Ag₃CuF₆ (P2₁/c)
functional: HSE06
theoretical direct band gap: 1.63 eV

Tl₃U₂VS₆ (C2/m)
functional: HSE06
theoretical direct band gap: 0.47 eV